Calculated properties

Fe₃AsO₆ (P1)
functional: r²SCAN
unit-cell volume: 100.5 Å³
number of atoms in the cell: 10
volume per atom: 10.05 Å³

GaTiSbO6 (P212121)
functional: r2SCAN+rVV10
unit-cell volume (Z = 4): 382.7 Å³

Bi₃As₂Se₂ (P-1)
functional: PET-MAD-S 1.6 (machine-learned potential)
unit-cell volume: 205.9 Å³
number of atoms in the cell: 7

V₃GeC (Cmcm)
functional: r²SCAN
unit-cell volume: 238.0 Å³
number of formula units Z: 4
volume per atom: 11.90 Å³

Nb₄Mo₅ (I4/mmm)
functional: PET-MAD-S 1.6 (machine-learned potential)
unit-cell volume (Z = 2): 301.7 Å³

V₅Ni (Cmmm)
functional: GGA-PBEsol
unit-cell volume (Z = 2): 149.5 Å³
volume per atom: 12.46 Å³

C₄HClN₂S₂ (P2₁/c)
functional: r2SCAN+rVV10
unit-cell volume (40 atoms): 636.8 Å³
volume per atom: 15.92 Å³

LaNdIn₂O₂ (Imma)
functional: GGA-PBEsol
unit-cell volume: 537.8 Å³
number of atoms in the cell: 24

BSCl (P2₁/m)
functional: LDA
unit-cell volume (6 atoms): 104.6 Å³
volume per atom: 17.43 Å³

Sr₂CaGa₂P₄ (P1)
functional: MACE-MPA-0+D3(BJ) (machine-learned potential)
unit-cell volume (Z = 2): 420.5 Å³

NaLiTa2O6 (Amm2)
functional: GGA-PBE
unit-cell volume: 252.4 Å³
number of formula units Z: 2

Hf2GeN4 (I-42d)
functional: HSE
unit-cell volume: 355.6 Å³
number of formula units Z: 4